First-principles data

amorphous Ge19As17Se31S33 | r²SCAN+rVV10 (remark: a learned potential made the glass; this method failed its lab check; its conductivities tend to be low) | AF thermal conductivity at room temperature: 0.152 W/m-K | α(300 K): 0.115 mm²/s
amorphous (In2O3)0.79(Ga2O3)0.21 | r²SCAN+rVV10 (remark: a learned potential made the glass; this method failed its lab check; its conductivities tend to be low) | AF thermal conductivity at room temperature: 0.809 W/m-K | α(300 K): 0.319 mm²/s
amorphous Ge20Te21Se59 | r²SCAN+rVV10 (remark: a learned potential made the glass; this method failed its lab check; its conductivities tend to be low) | AF thermal conductivity at room temperature: 0.131 W/m-K | α(300 K): 0.106 mm²/s
amorphous Hf61La31Zr8 oxide | r²SCAN+rVV10 (remark: a learned potential made the glass; this method failed its lab check; its conductivities tend to be low) | AF thermal conductivity at room temperature: 0.777 W/m-K | α(300 K): 0.327 mm²/s
amorphous Ge38Sb19Se43 | r²SCAN+rVV10 (remark: a learned potential made the glass; this method failed its lab check; its conductivities tend to be low) | AF thermal conductivity at room temperature: 0.173 W/m-K | α(300 K): 0.122 mm²/s
amorphous (ZnO)0.66(GeO2)0.309(In2O3)0.031 | r²SCAN+rVV10 (remark: a learned potential made the glass; this method failed its lab check; its conductivities tend to be low) | AF thermal conductivity at room temperature: 0.741 W/m-K | α(300 K): 0.282 mm²/s
amorphous Si20B72C8 (at.%, 2.234 g/cm3) | r²SCAN+rVV10 (remark: a learned potential made the glass; this method failed its lab check; its conductivities tend to be low) | AF thermal conductivity at room temperature: 1.03 W/m-K | α(300 K): 0.458 mm²/s
amorphous In52Sn36Ge12 oxide | r²SCAN+rVV10 (remark: a learned potential made the glass; this method failed its lab check; its conductivities tend to be low) | AF thermal conductivity at room temperature: 0.764 W/m-K | α(300 K): 0.311 mm²/s
amorphous Si0.89La0.11O0.514N0.954 | r²SCAN+rVV10 (remark: a learned potential made the glass; this method failed its lab check; its conductivities tend to be low) | AF thermal conductivity at room temperature: 1.00 W/m-K | α(300 K): 0.516 mm²/s
amorphous Hf70Zr20Al10 oxide | r²SCAN+rVV10 (remark: a learned potential made the glass; this method failed its lab check; its conductivities tend to be low) | AF thermal conductivity at room temperature: 0.885 W/m-K | α(300 K): 0.346 mm²/s
amorphous (In2O3)0.67(Ga2O3)0.17(Al2O3)0.16 | r²SCAN+rVV10 (remark: a learned potential made the glass; this method failed its lab check; its conductivities tend to be low) | AF thermal conductivity at room temperature: 0.769 W/m-K | α(300 K): 0.308 mm²/s
amorphous Ge25Sb9Te5Se61 | r²SCAN+rVV10 (remark: a learned potential made the glass; this method failed its lab check; its conductivities tend to be low) | AF thermal conductivity at room temperature: 0.144 W/m-K | α(300 K): 0.113 mm²/s
amorphous C91H9 (at.%, 3.464 g/cm3) | r²SCAN+rVV10 (remark: a learned potential made the glass; the glass is under strong stress; this method failed its lab check; its conductivities tend to be low) | AF thermal conductivity at room temperature: 2.61 W/m-K | α(300 K): 1.36 mm²/s
amorphous (La2O3)0.418(HfO2)0.44(ZrO2)0.071(TeO2)0.071 | r²SCAN+rVV10 (remark: a learned potential made the glass; this method failed its lab check; its conductivities tend to be low) | AF thermal conductivity at room temperature: 0.725 W/m-K | α(300 K): 0.328 mm²/s
amorphous (Y2O3)0.227(HfO2)0.438(Al2O3)0.195(La2O3)0.141 | r²SCAN+rVV10 (remark: a learned potential made the glass; this method failed its lab check; its conductivities tend to be low) | AF thermal conductivity at room temperature: 0.792 W/m-K | α(300 K): 0.341 mm²/s
amorphous Si at 2.378 g/cm³ | r²SCAN+rVV10 (remark: a learned potential made the glass; this method failed its lab check; its conductivities tend to be low) | AF thermal conductivity at room temperature: 0.924 W/m-K | α(300 K): 0.543 mm²/s
amorphous (Al2O3)0.442(ZnO)0.295(Na2O)0.109(SiO2)0.155 | r²SCAN+rVV10 (remark: a learned potential made the glass; this method failed its lab check; its conductivities tend to be low) | AF thermal conductivity at room temperature: 1.01 W/m-K | α(300 K): 0.426 mm²/s
amorphous (TiO2)0.883(Ta2O5)0.117 | r²SCAN+rVV10 (remark: a learned potential made the glass; this method failed its lab check; its conductivities tend to be low) | AF thermal conductivity at room temperature: 1.05 W/m-K | α(300 K): 0.408 mm²/s
amorphous Ge22Se78 | r²SCAN+rVV10 (remark: a learned potential made the glass; this method failed its lab check; its conductivities tend to be low) | AF thermal conductivity at room temperature: 0.133 W/m-K | α(300 K): 0.104 mm²/s
amorphous (HfO2)0.88(SiO2)0.12 | r²SCAN+rVV10 (remark: a learned potential made the glass; this method failed its lab check; its conductivities tend to be low) | AF thermal conductivity at room temperature: 0.803 W/m-K | α(300 K): 0.322 mm²/s
amorphous (Ta2O5)0.536(Nb2O5)0.2(ZrO2)0.182(Ga2O3)0.082 | r²SCAN+rVV10 (remark: a learned potential made the glass; this method failed its lab check; its conductivities tend to be low) | AF thermal conductivity at room temperature: 0.711 W/m-K | α(300 K): 0.324 mm²/s
amorphous Sb37Ge14S49 | r²SCAN+rVV10 (remark: a learned potential made the glass; this method failed its lab check; its conductivities tend to be low) | AF thermal conductivity at room temperature: 0.173 W/m-K | α(300 K): 0.125 mm²/s
amorphous Si50Al36Ti14 oxide | r²SCAN+rVV10 (remark: a learned potential made the glass; this method failed its lab check; its conductivities tend to be low) | AF thermal conductivity at room temperature: 1.00 W/m-K | α(300 K): 0.499 mm²/s
amorphous Al0.78Si0.22O0.644N0.644 | r²SCAN+rVV10 (remark: a learned potential made the glass; this method failed its lab check; its conductivities tend to be low) | AF thermal conductivity at room temperature: 1.49 W/m-K | α(300 K): 0.639 mm²/s